First-principles data

- Sc₂S₃ (scandium(III) sulfide) (P2₁/m): r2SCAN+rVV10 formation energy -2.15 eV/atom [measured: Sc2S3 (Fddd): formation enthalpy = -1171.5 kJ/mol (298 K)]
- CrRh₂S₄ (Fd3̄m): DFT-r2SCAN formation energy -0.64 eV/atom
- Ca₄SmO(BO₃)₃ (SmCOB) (Cm): DFT-r2SCAN formation energy -3.22 eV/atom
- Y₆SiSe₃S₂ (C2/m): DFT-r2SCAN formation energy -1.98 eV/atom
- Cs₂TeO₃ (cesium tellurite) (P3̄m1): DFT-r2SCAN formation energy -1.61 eV/atom
- Mn4NbPtC2 (Immm): DFT-PBEsol formation energy -0.24 eV/atom
- SrNiZn₃ (Pm3̄m): DFT-r2SCAN formation energy -0.20 eV/atom
- HfV₃C₄ (Pm3̄m): RPA@r2SCAN (remark: doubtful: it includes the strain energy of another functional's geometry) formation energy -0.48 eV/atom
- Li₂CdGeS₃Se (Cm): DFT-HSE06 formation energy -0.94 eV/atom
- CaFe₃Si₂ (P6/mmm): DFT-r2SCAN formation energy -0.25 eV/atom
- CsCdBrCl₂ (P4/mmm): r2SCAN+rVV10 formation energy -1.73 eV/atom
- ScSe₂I₂ (P1̄): r2SCAN+rVV10 formation energy -1.01 eV/atom
- NaAg2InBr6 (R3): r2SCAN+rVV10 formation energy -0.91 eV/atom
- Ge2Si7C (Imm2): DFT-r2SCAN formation energy 0.21 eV/atom
- Hf₂TiP₂ (P4/mbm): DFT-r2SCAN formation energy -1.21 eV/atom
- CeAsO4 (I41/amd): r2SCAN+U formation energy -2.67 eV/atom
- La6As5Te (C2/m): r2SCAN+rVV10 formation energy -1.87 eV/atom
- YCoRu2Ga4 (R-3m): DFT-r2SCAN formation energy -0.40 eV/atom
- TlAcMn₂O₆ (Imm2): r2SCAN+U formation energy -2.19 eV/atom
- Ba₇Cr(BO₃)₆ (P1̄): r2SCAN+U formation energy -2.99 eV/atom
- MoCoRh₅Ge (Pmmm): DFT-HSE06 formation energy -0.24 eV/atom
- Tl₄Dy₃BiS₈ (R3̄m): r2SCAN+rVV10 formation energy -1.43 eV/atom
- BaLaMn₂Se₅ (P4/mmm): r2SCAN+rVV10 formation energy -1.57 eV/atom
- SrNdGaO4 (Aem2): HSEsol formation energy -2.89 eV/atom